Computed values

compound	space group	system	theory	remark	result
AlN	F-43m	Al on N's site	r2SCAN with HSE06 band edges	further charges may be stable	(4+/3+) CTL below the CBM 2.35 eV; (3+/2+) CTL above the VBM 2.68 eV; (3+/2+) CTL below the CBM 1.88 eV; (2+/+) CTL above the VBM 3.48 eV; (2+/+) CTL below the CBM 1.08 eV; (+/0) CTL above the VBM 3.87 eV
Ca2Li4MgN6Si2	C2/m, No. 12	Cr incorporated on the Mg sublattice	DD-RSH-CAM	further charges may be stable	(2+/+) CTL below the CBM 5.52 eV; (+/0) CTL above the VBM 1.51 eV; (+/0) CTL below the CBM 4.03 eV; (0/-) CTL above the VBM 5.46 eV
Ba3O6Y2	I4/mmm, No. 139	N incorporated on the O sublattice, 4e site (0, 0, 0.3)	r2SCAN with HSE06 band edges	further charges may be stable	(3+/2+) CTL below the CBM 3.02 eV; (0/-) CTL above the VBM 1.81 eV; (0/-) CTL below the CBM 2.17 eV
AlBBaF2O3	P-62c, No. 190	Al vacancy defect	HSE06	-	(2+/+) CTL below the CBM 7.44 eV; (+/0) CTL above the VBM 0.98 eV; (+/0) CTL below the CBM 7.32 eV; (0/-) CTL above the VBM 2.36 eV; (0/-) CTL below the CBM 5.95 eV